DFT results

rubidium lithium magnesium iodide RbLiMgI₄ [I-4, No. 82], element: Li / a learned potential, harmonic, on a structure that the potential relaxed and DFT didn't / ω_upper/ω_lower of the lowest phonon gap (MLIP, 1 if none): 1.21 / zero-point vibrational energy (ZPVE) from a machine-learning interatomic potential: 21.2 meV per atom / vibrational contribution to the entropy at T = 298 K (ML potential): 340.9 J/(mol K) / Li-projected average phonon frequency ⟨ω⟩ (ML potential): 238 1/cm / 1D u_rms (Li, 298 K, ML potential): 0.232 Å